DFT results

We ran DFT-r2SCAN on rhombohedral Li3Ce3TiS8 (R-3m, #166) and found that its avg. Bader vol. (Li) is 3.9 Å3, its avg. Bader vol. (Ce) is 20.2 Å3, its avg. Bader vol. (Ti) is 9.3 Å3 and its avg. Bader vol. (S) is 31.7 Å3.